Calculations on TiNbB<sub>2</sub> (space group No. 38) with anisotropic Eliashberg theory in PBEsol yield a critical temperature within the anisotropic Migdal–Eliashberg formalism of 0.0 K.